Simulation summary

When Co3Ni2Si10 (R-3m, no. 166) is calculated with GFN1-xTB (tight binding), the cell volume (hexagonal axes) is 634.9 Å³ and the number of formula units Z is 3.